## Pt2Cu5Ni (I4/mmm, No. 139)
r²SCAN results
remark: without LO-TO splitting
highest zone-center phonon frequency: 256 cm-1

## BaZnMnSe3 (Cmcm, No. 63)
r2SCAN+rVV10 results
remark: without LO-TO splitting
highest zone-center phonon frequency: 231 cm-1

## Ba2FeSbO6 (Fm-3m, No. 225)
PET-OMat-S (machine-learned potential) results
remark: not the ground state; without LO-TO splitting
highest zone-center phonon frequency: 678 cm-1

## Sm2O2Se (P-3m1, No. 164)
r²SCAN results
remark: without LO-TO splitting
highest zone-center phonon frequency: 442 cm-1

## Ba2LaRh (P4/nmm, No. 129)
PBEsol results
remark: without LO-TO splitting
highest zone-center phonon frequency: 111 cm-1

## WC-type TaC
LDA results
remark: without LO-TO splitting
highest zone-center phonon frequency: 529 cm-1

## Si6GeCSn4 (C2, No. 5), +2.4% (001) biaxial strain
PET-MAD-S 1.6 (machine-learned potential) results
remark: without LO-TO splitting
highest zone-center phonon frequency: 569 cm-1

## K2NaCuF6 elpasolite
HISS results
remark: without LO-TO splitting
highest zone-center phonon frequency: 555 cm-1

## SrB2Se6 (Cmc21, No. 36)
r2SCAN+rVV10 results
remark: without LO-TO splitting
highest zone-center phonon frequency: 666 cm-1

## Rb2WOCl5 (I4mm), +1.5% uniaxial strain along [001], other dimensions held
r²SCAN results
remark: without LO-TO splitting
highest zone-center phonon frequency: 970 cm-1

## HfNb2Si2C5 (R3m, No. 160)
PBEsol results
remark: without LO-TO splitting
highest zone-center phonon frequency: 812 cm-1

## Sr2Mn2O5 (Pbam)
r²SCAN results
remark: without LO-TO splitting
highest zone-center phonon frequency: 637 cm-1

## Sr3GeN3 (R-3, No. 148)
r²SCAN results
remark: without LO-TO splitting
highest zone-center phonon frequency: 591 cm-1

## Fr2SnCl4 (I4/mmm)
r²SCAN results
remark: without LO-TO splitting
highest zone-center phonon frequency: 184 cm-1

## Ca2Cu3Sb (R-3m, No. 166)
MACE-MPA-0 (machine-learned potential) results
remark: doubtful: it relaxed to a cell whose proportions differ from the given one's by over 8%; without LO-TO splitting
highest zone-center phonon frequency: 180 cm-1

## NiAg2 (I4/mmm, No. 139)
HSE06 results
remark: without LO-TO splitting
highest zone-center phonon frequency: 200 cm-1